DFT results

Formula  Symmetry  Functional  Remark  Highest optical phonon frequency at Γ [cm^-1]
HfCuGaAl  No. 47  r2SCAN  without LO-TO splitting  331